First-principles data

AcZnAsO in Cmcm by HSE → net magnetisation per formula unit 0.00 μ_B
Rb$_2$MgCrCl$_6$ in I4/mmm by r2SCAN+U+rVV10 → net magnetisation per formula unit 4.0 μ_B
WNiB2 in Amm2 by r²SCAN → net magnetisation per formula unit 0.00 μ_B
Sr$_2$CdTeO$_6$ in Fm$\bar{3}$m by r2SCAN+rVV10 → net magnetisation per formula unit 0.00 μ_B
Heusler Ni$_2$CuSn by r²SCAN → net magnetisation per formula unit 0.00 μ_B
(NH$_4$)$_2$KMoF$_6$ in Fm$\bar{3}$m by r²SCAN (remark: the magnetic order is undecided) → net magnetisation per formula unit 3.00 μ_B
Fe$_6$Co$_2$Pt$_3$Ni in Amm2 by WC (remark: another spin order may be lower) → net magnetisation per formula unit 21.10 μ_B
Nb2CN in Pmmn by r²SCAN → net magnetisation per formula unit 0.00 μ_B